Simulation summary

r²SCAN gives SrCuSi (P63/mmc) (remark: metallic, and in good metals electrons carry most of the heat) an electronic thermal conductivity from the Wiedemann–Franz law at 300 K of 34 W/m·K, a B/G ratio of 2.15, a longitudinal elastic wave velocity (vl) of 4.83 km/s, a transverse elastic wave velocity vt of 2.59 km/s, an average sound velocity of 2.89 km/s, a Debye temperature of 304 K and a theoretical minimum κL of 0.70 W/m·K.
r²SCAN predicts that Ti6SiN4 (Cmcm) (remark: metallic, and in good metals electrons carry most of the heat) has an electronic thermal conductivity from the Wiedemann–Franz law at 300 K of 12 W/m·K, a B/G ratio of 1.66, a longitudinal elastic wave velocity (vl) of 8.89 km/s, a transverse elastic wave velocity vt of 5.14 km/s, an average sound velocity of 5.70 km/s, a Debye temperature of 761 K and a theoretical minimum κL of 2.1 W/m·K.
r²SCAN predicts that Zr3C2S (P63/mmc) (remark: metallic, and in good metals electrons carry most of the heat) has an electronic thermal conductivity from the Wiedemann–Franz law at 300 K of 38 W/m·K, a B/G ratio of 1.43, a longitudinal elastic wave velocity (vl) of 7.64 km/s, a transverse elastic wave velocity vt of 4.60 km/s, an average sound velocity of 5.09 km/s, a Debye temperature of 618 K and a theoretical minimum κL of 1.6 W/m·K.